DFT results

* cristobalite-type phosphorus oxynitride (I212121): DFT (r2SCAN) largest shear thickness coupling k2 2.4 %, largest clamped film e31f 0.42 C/m², largest harvesting figure 3.2 GPa
* La4MnOS6 (P63mc): r2SCAN and HSE06 largest shear thickness coupling k2 8.1 %, largest clamped film e31f 0.61 C/m², largest harvesting figure 1.9 GPa
* tantalum oxyphosphate (Cc): DFT (r2SCAN) largest shear thickness coupling k2 31.0 %, largest clamped film e31f 6.29 C/m², largest harvesting figure 30.1 GPa
* Cd1 Hg2 S3 (Cmc21): r2SCAN+rVV10 and r2SCAN largest shear thickness coupling k2 8.4 %, largest clamped film e31f 0.78 C/m², largest harvesting figure 4.1 GPa
* InCrSbO6 (P42nm): r2SCAN+U and HSE06 largest shear thickness coupling k2 2.5 %, largest clamped film e31f 0.93 C/m², largest harvesting figure 3.7 GPa
* K2FeP2O7 (P-421m): r2SCAN+U and HSE06 largest shear thickness coupling k2 0.6 %, largest clamped film e31f 0.15 C/m², largest harvesting figure 0.54 GPa
* Ti3SnO8 (P2): DFT (r2SCAN) largest shear thickness coupling k2 8.3 %, largest clamped film e31f 1.97 C/m², largest harvesting figure 9.2 GPa
* B3 Cs1 Ge1 O7 (Pna21): DFT (r2SCAN) largest shear thickness coupling k2 0.6 %, largest clamped film e31f 0.11 C/m², largest harvesting figure 0.26 GPa
* Ca4Mg4Fe3H22 (P-43m): DFT (r2SCAN) largest shear thickness coupling k2 0.6 %, largest clamped film e31f 0.19 C/m², largest harvesting figure 0.28 GPa
* cadmium tin phosphide chalcopyrite: r2SCAN+rVV10 and r2SCAN largest shear thickness coupling k2 0.3 %, largest clamped film e31f 0.13 C/m², largest harvesting figure 0.1 GPa
* La1 N4 Sr2 Ta1 (Pmn21): DFT (r2SCAN) largest shear thickness coupling k2 33.1 %, largest clamped film e31f 2.08 C/m², largest harvesting figure 25.2 GPa
* Au2 Ba1 S4 Sn1 (C2221): r2SCAN+rVV10 and r2SCAN largest shear thickness coupling k2 0.2 %, largest clamped film e31f 0.07 C/m², largest harvesting figure 0.1 GPa
* barium tetraborate (Pmn21): DFT (r2SCAN) largest shear thickness coupling k2 1.8 %, largest clamped film e31f 0.81 C/m², largest harvesting figure 7.7 GPa
* Al1 Ca2 S5 Sc1 (Cmc21): DFT (r2SCAN) largest shear thickness coupling k2 4.2 %, largest clamped film e31f 0.42 C/m², largest harvesting figure 1.1 GPa
* Zn2P2S7 (C2): DFT (r2SCAN) largest shear thickness coupling k2 1.1 %, largest clamped film e31f 0.16 C/m², largest harvesting figure 0.38 GPa
* O2 Rb2 Sn1 (P212121): DFT (r2SCAN) largest shear thickness coupling k2 0.7 %, largest clamped film e31f 0.10 C/m², largest harvesting figure 0.12 GPa
* C2 Cu1 K2 O6 (Fdd2): r2SCAN and HSE06 largest shear thickness coupling k2 4.1 %, largest clamped film e31f 0.51 C/m², largest harvesting figure 5.4 GPa
* La1 N3 Ta1 (Cm): DFT (r2SCAN) largest shear thickness coupling k2 23.4 %, largest clamped film e31f 2.73 C/m², largest harvesting figure 21.2 GPa
* ordered Mg0.5Cd0.5Se (Cm): r2SCAN+rVV10 and r2SCAN largest shear thickness coupling k2 4.7 %, largest clamped film e31f 0.39 C/m², largest harvesting figure 2.0 GPa
* Cl1 Mg2 O4 P1 (Pna21): DFT (r2SCAN) largest shear thickness coupling k2 9.0 %, largest clamped film e31f 0.67 C/m², largest harvesting figure 6.5 GPa
* ordered Ba0.25Sr0.75MnO3 (P-6m2): r2SCAN+U and HSE06 largest shear thickness coupling k2 0.1 %, largest clamped film e31f 0.17 C/m², largest harvesting figure 0.2 GPa
* Al1 In1 S2 Se1 (Cmc21): r2SCAN+rVV10 and r2SCAN largest shear thickness coupling k2 1.3 %, largest clamped film e31f 0.22 C/m², largest harvesting figure 0.63 GPa
* BaAg2HfS4 (I222): r2SCAN+rVV10 and r2SCAN largest shear thickness coupling k2 2.8 %, largest clamped film e31f 0.32 C/m², largest harvesting figure 0.86 GPa
* Ba2 F8 Nb1 (Cm): r2SCAN and HSE06 largest shear thickness coupling k2 1.5 %, largest clamped film e31f 0.32 C/m², largest harvesting figure 1.2 GPa
* In1 Mg2 O6 Sb1 (R3): DFT (r2SCAN) largest shear thickness coupling k2 1.3 %, largest clamped film e31f 0.45 C/m², largest harvesting figure 2.3 GPa
* As1 Ca1 Mg1 Sb1 Sr1 (Cmc21): r2SCAN+rVV10 and r2SCAN largest shear thickness coupling k2 1.3 %, largest clamped film e31f 0.27 C/m², largest harvesting figure 0.5 GPa